When DyPtSb in F-43m is calculated with r2SCAN, the isochoric heat capacity CV at T = 50 K is 33.3 J/(mol K), the isochoric heat capacity CV at T = 100 K is 58.8 J/(mol K), the isochoric heat capacity CV at T = 200 K is 70.2 J/(mol K), the isochoric heat capacity CV at T = 298 K is 72.6 J/(mol K), the isochoric heat capacity CV at T = 600 K is 74.4 J/(mol K) and the isochoric heat capacity CV at T = 1000 K is 74.7 J/(mol K).

When BaNiPuS3 in Cmcm is calculated with r2SCAN, the energy above hull (E_hull) is 0.0 meV atom⁻¹, the cohesive energy is 4.96 eV per atom, the D(EF) is 0.45 per eV per atom, the bare Sommerfeld coefficient is 6.36 mJ/(mol K²), the density is 6.49 g/cm3 and the formation energy with SOC is -1.823 eV per atom.